DFT results

Task: estimate the a learned potential, on slabs that it relaxed and DFT didn't result for CsSc2Te2 (cesium scandium telluride) [I4/mmm] (face: (0 0 1)).
Answer: ⟨γ⟩_Wulff (MLIP-relaxed slabs, not DFT-relaxed) 0.48 J/m^2, Wulff area fraction of the main facet family from slabs relaxed with a machine-learning potential but not with DFT 31 %, flatness of the Wulff polyhedron based on surface slabs relaxed only with a machine-learned force field 1.82, elongation of the equilibrium crystal shape from slabs relaxed with a machine-learned potential rather than DFT 1, Wulff shape sphericity (MLIP-relaxed slabs, no DFT relaxation) 0.90 and Wulff area fraction of {001} from slabs relaxed with a machine-learned potential and not with DFT 31 %